With DFT (r2SCAN), we obtain for tetragonal LiAg (I4₁/amd) a plasma frequency ωp of 6.75 eV, a Fermi velocity vF (rms) of 9.56 ×10⁵ m/s, an interconnect figure of merit ρλ of 10.9 ×10⁻¹⁶ Ω m², a lowest free-carrier plasma energy of 6.55 eV, a largest principal plasma frequency of 6.85 eV and a ρ0λ along the best axis of 10.8 ×10⁻¹⁶ Ω m².
Calculations on a sheet of trigonal Ag₂HfCl₆ (P3̄1m) (2-layer slab) with rVV10 yield an energy of cleavage of 0.24 J m-2.